DFT results

When BeZnGe2As4 (space group I-4) (+6.75% shear strain between [100] and [001]) is calculated with r2SCAN, the lowest ω_opt(Γ) (< 0 if imaginary) is 89.10 1/cm.

We ran HSE06 on ZrZnAl2 (space group P4/mmm) (at 1.5 GPa) and found that its lowest ω_opt(Γ) (< 0 if imaginary) is 144.8 1/cm.

When Mn2FePd (space group Pmm2, orthorhombic) (at 4 GPa) is calculated with PBEsol (remark: doubtful), the lowest ω_opt(Γ) (< 0 if imaginary) is 136.9 1/cm.

We ran PBEsol on TiTaNbC3 (space group P4mm) and found that its lowest ω_opt(Γ) (< 0 if imaginary) is 94.06 1/cm, its phonon resistivity ρph perpendicular to c at T = 300 K is 19.59 μΩ-cm, its phonon-induced electrical resistivity in the c direction at 300 K is 18.16 μΩ-cm, its electron-phonon interaction constant lambda is 0.629 and its electron mean free path (EMFP) at 300 K is 5.099 nm.

When As2S2Se (space group R3m) is calculated with MACE-MPA-0+D3(BJ) (machine-learned potential), the lowest ω_opt(Γ) (< 0 if imaginary) is 70.98 1/cm.

When Y2PtSi (space group Amm2, orthorhombic) is calculated with PET-OMAD-S (machine-learned potential), the lowest ω_opt(Γ) (< 0 if imaginary) is 104.2 1/cm.

We ran rigid-ion Morse (force field) on wurtzite ZnO (space group P63mc, hexagonal) (-2.4% biaxial strain in the (10-10) plane) and found that its lowest ω_opt(Γ) (< 0 if imaginary) is 110.3 1/cm.

When WGe2 (space group I4/mmm, tetragonal) (+0.75% uniaxial strain along [100]) is calculated with r2SCAN, the lowest ω_opt(Γ) (< 0 if imaginary) is 165.0 1/cm.

We ran HISS on Zr2Ga (space group I4/mcm, tetragonal) and found that its lowest ω_opt(Γ) (< 0 if imaginary) is 117.7 1/cm.

When Mg2BiN (space group R-3m, rhombohedral) is calculated with LDA, the lowest ω_opt(Γ) (< 0 if imaginary) is 42.43 1/cm.

When Ag2CdGeSe2Te2 (space group C2, monoclinic) is calculated with r2SCAN, the lowest ω_opt(Γ) (< 0 if imaginary) is 27.92 1/cm.

We ran PBEsol on Tl2AgRhH6 (space group P-3m1, trigonal) and found that its lowest ω_opt(Γ) (< 0 if imaginary) is -171.7 1/cm, its ⟨ε∞⟩ is 8.493 and its long-wavelength index of refraction (isotropic average) is 2.914.

When CaFeO3 (space group Pm-3m, cubic) (on the lattice of BaFeO3) is calculated with PET-OMat-S (machine-learned potential), the lowest ω_opt(Γ) (< 0 if imaginary) is -107.7 1/cm.

We ran r2SCAN on Ca2YS3 (space group P-3m1, trigonal) (+1.5% uniaxial strain along [0001]) and found that its lowest ω_opt(Γ) (< 0 if imaginary) is 116.9 1/cm.

We ran PBEsol on CsHgScCl6 (space group P312, trigonal) and found that its lowest ω_opt(Γ) (< 0 if imaginary) is 30.32 1/cm, its ⟨ε∞⟩ is 3.075, its long-wavelength index of refraction (isotropic average) is 1.754 and its birefringence Δn (ne − no) is -0.190.

When K3GaP2O8 (space group C2/m) is calculated with MACE-MPA-0 (machine-learned potential), the lowest ω_opt(Γ) (< 0 if imaginary) is 64.11 1/cm.

We ran HSE06 on SnGeSiO6 (space group P312) (-4.5% biaxial strain in the (0001) plane, other dimensions held) and found that its lowest ω_opt(Γ) (< 0 if imaginary) is 224.4 1/cm.

When YInF4 (space group C2/c) (on the lattice of ScInF4) is calculated with PBEsol, the lowest ω_opt(Γ) (< 0 if imaginary) is 33.97 1/cm, the ⟨ε∞⟩ is 3.376 and the long-wavelength index of refraction (isotropic average) is 1.837.

When Sc3CuIn3Si2 (space group P-62m, hexagonal) is calculated with PBEsol, the lowest ω_opt(Γ) (< 0 if imaginary) is 92.68 1/cm, the phonon resistivity ρph perpendicular to c at T = 300 K is 32.31 μΩ-cm, the phonon-induced electrical resistivity in the c direction at 300 K is 49.90 μΩ-cm, the electron-phonon interaction constant lambda is 0.394 and the electron mean free path (EMFP) at 300 K is 5.316 nm.

When Hf2Ti2CN (space group Pm) is calculated with PBEsol, the lowest ω_opt(Γ) (< 0 if imaginary) is 63.34 1/cm, the electron-phonon interaction constant lambda is 0.346 and the electron mean free path (EMFP) at 300 K is 5.375 nm.

When NiAs-type AlP (space group P63/mmc) (at 2 GPa) is calculated with PBEsol, the lowest ω_opt(Γ) (< 0 if imaginary) is 198.8 1/cm.

We ran PET-OMat-S (machine-learned potential) on CaIr2BP (space group I4mm, tetragonal) and found that its lowest ω_opt(Γ) (< 0 if imaginary) is 99.55 1/cm.

When W8Hg (space group I4/mmm, tetragonal) (+3.6% uniaxial strain along [001], other dimensions held) is calculated with r2SCAN, the lowest ω_opt(Γ) (< 0 if imaginary) is 45.70 1/cm.

When ZnN6 (space group C2, monoclinic) is calculated with PBEsol, the lowest ω_opt(Γ) (< 0 if imaginary) is 54.27 1/cm, the ⟨ε∞⟩ is 3.071 and the long-wavelength index of refraction (isotropic average) is 1.752.

We ran PET-OMAD-S (machine-learned potential) on Cd3AsBr2Cl (space group Pm, monoclinic) (on the lattice of Cd3SbBr2Cl) and found that its lowest ω_opt(Γ) (< 0 if imaginary) is 32.94 1/cm.

We ran vdW-DF3-opt1 on TiSn2O6 (space group P-31m, trigonal) (on the lattice of ZrSn2O6) and found that its lowest ω_opt(Γ) (< 0 if imaginary) is 81.13 1/cm.

When MoIr (space group P4/mmm, tetragonal) (on the lattice of VIr) is calculated with optB88-vdW, the lowest ω_opt(Γ) (< 0 if imaginary) is 166.6 1/cm.

When NiCuAl2 (space group Imm2) is calculated with EAM (force field) (remark: doubtful: it relaxed to a cell whose proportions differ from the given one's by over 8%), the lowest ω_opt(Γ) (< 0 if imaginary) is 99.06 1/cm.

When VTiSi2C4 (space group P3m1) (on the lattice of WTiSi2C4) is calculated with r2SCAN, the lowest ω_opt(Γ) (< 0 if imaginary) is 100.2 1/cm.

When LuLi5F8 (space group I-4m2, tetragonal) is calculated with HSE06, the lowest ω_opt(Γ) (< 0 if imaginary) is 51.76 1/cm.

We ran HSE06 on WIrTiAl (space group F-43m) and found that its lowest ω_opt(Γ) (< 0 if imaginary) is 114.1 1/cm.

When AlB4N3P2 (space group R3m, rhombohedral) (-3% biaxial strain in the (0001) plane) is calculated with PBEsol, the lowest ω_opt(Γ) (< 0 if imaginary) is 147.6 1/cm.